Calculated properties

SrHgPb [P3m1] / r2SCAN meta-GGA / crystal density 8.73 g/cm³ / decomposition energy (negative if stable) 39 meV per atom / crystal binding energy relative to isolated atoms 2.24 eV per atom / density of states at the Fermi level 0.43 per eV per atom
LiBa<sub>2</sub>CuAs<sub>2</sub> [P-6m2] / r2SCAN meta-GGA / crystal density 5.27 g/cm³ / decomposition energy (negative if stable) 26 meV per atom / crystal binding energy relative to isolated atoms 3.57 eV per atom
Cs2CuMnS4 [Fddd] / DFT (PBE) / crystal density 3.53 g/cm³ / crystal binding energy relative to isolated atoms 3.47 eV per atom
AuI [P4<sub>2</sub>/ncm] / r2SCAN+D3 / crystal density 8.32 g/cm³; vs observed: density = 8.25 g/cm³ (tetragonal)
YTlSe<sub>2</sub> [R-3m] / DFT (PBEsol) / crystal density 6.742 g/cm³ / average distance from each atom to its closest neighbor 2.951 Å / a-axis length 4.106 Å / c-axis length 22.83 Å / average distance from the Se site to its 6 nearest neighbors 3.050 Å; vs observed: a = 4.2, c = 23.26 Å (α-NaFeO2 type); YTlSe2 (monoclinic): density = 6.34 g/cm³ (X-ray)
AgBaTeF [P4/nmm] / r2SCAN meta-GGA / crystal density 6.49 g/cm³ / decomposition energy (negative if stable) -46 meV per atom / crystal binding energy relative to isolated atoms 4.21 eV per atom
NbBO<sub>4</sub> [I4<sub>1</sub>/a] / r2SCAN meta-GGA / crystal density 5.68 g/cm³ / decomposition energy (negative if stable) 196 meV per atom / crystal binding energy relative to isolated atoms 6.60 eV per atom; vs observed: NbBO4 (zircon type, I41/amd): density = 5.27 g/cm³ (X-ray density)
MgS [F-43m] / DFT (PBEsol) / crystal density 2.078 g/cm³ / average distance from each atom to its closest neighbor 2.446 Å / a-axis length 5.648 Å / average distance from the Mg site to its 4 nearest neighbors 2.446 Å; vs observed: a = 5.62 Å (zincblende); MgS (cubic, Fm-3m): density = 2.68 g/cm³ (298 K)
Na<sub>2</sub>MgSn [P6<sub>3</sub>/mmc] / r2SCAN meta-GGA / crystal density 2.85 g/cm³ / decomposition energy (negative if stable) -58 meV per atom / crystal binding energy relative to isolated atoms 2.07 eV per atom
Mn2VF6 [P42/mnm] / r2SCAN+U / crystal density 3.90 g/cm³
NiMnS<sub>2</sub> [Pna2<sub>1</sub>] / r2SCAN+rVV10 / crystal density 3.96 g/cm³ / decomposition energy (negative if stable) 78 meV per atom / crystal binding energy relative to isolated atoms 4.36 eV per atom
Mg<sub>2</sub>Pt [I4/mcm] / DFT (PBE) / crystal density 7.03 g/cm³ / crystal binding energy relative to isolated atoms 3.54 eV per atom / density of states at the Fermi level 0.27 per eV per atom
Cs<sub>2</sub>NaCeF<sub>6</sub> [P-3m1] / r2SCAN+U / crystal density 4.46 g/cm³ / decomposition energy (negative if stable) 23 meV per atom
Mg<sub>3</sub>Ni<sub>2</sub>F<sub>12</sub> [R3] / r2SCAN+U / crystal density 3.72 g/cm³ / decomposition energy (negative if stable) 31 meV per atom
SrGa<sub>2</sub>Se<sub>4</sub> [I-4] / r2SCAN+D3 / crystal density 4.74 g/cm³ / decomposition energy (negative if stable) 50 meV per atom
SrAgAs [P6<sub>3</sub>/mmc] / r2SCAN meta-GGA / crystal density 6.01 g/cm³ / decomposition energy (negative if stable) -62 meV per atom / crystal binding energy relative to isolated atoms 3.43 eV per atom
Ba<sub>8</sub>(O<sub>2</sub>)<sub>9</sub> [Fmmm] / r2SCAN meta-GGA / crystal density 5.45 g/cm³ / decomposition energy (negative if stable) 39 meV per atom / crystal binding energy relative to isolated atoms 4.48 eV per atom
PdAl2S4 [Fddd] / r2SCAN meta-GGA / crystal density 2.71 g/cm³ / decomposition energy (negative if stable) 77 meV per atom / crystal binding energy relative to isolated atoms 4.25 eV per atom
Co2ZnGa [I4/mmm] / r2SCAN meta-GGA / crystal density 8.94 g/cm³ / crystal binding energy relative to isolated atoms 3.51 eV per atom / density of states at the Fermi level 0.54 per eV per atom
BeF<sub>2</sub> [P6<sub>3</sub>22] / r2SCAN meta-GGA / crystal density 1.93 g/cm³ / crystal binding energy relative to isolated atoms 5.34 eV per atom; vs observed: BeF2 (amorphous, glass): density = 1.99 g/cm³; BeF2 (phase not stated): cohesive energy = 5.187 eV per atom
RbBiS<sub>2</sub> [R-3m] / DFT (PBEsol) / crystal density 5.309 g/cm³ / average distance from each atom to its closest neighbor 2.951 Å / a-axis length 4.122 Å / c-axis length 22.87 Å / average distance from the Rb site to its 6 nearest neighbors 3.280 Å
Na<sub>2</sub>Co<sub>2</sub>O<sub>5</sub> [Ccc2] / r2SCAN+rVV10 / crystal density 2.86 g/cm³ / decomposition energy (negative if stable) 187 meV per atom / crystal binding energy relative to isolated atoms 4.22 eV per atom
Ti2Fe3Ge2 [R3m] / DFT (PBE) / crystal density 7.18 g/cm³ / decomposition energy (negative if stable) 103 meV per atom / crystal binding energy relative to isolated atoms 5.08 eV per atom / density of states at the Fermi level 0.81 per eV per atom
HfSeBr2 [C2/m] / rev-vdW-DF2 / crystal density 5.99 g/cm³ / decomposition energy (negative if stable) 16 meV per atom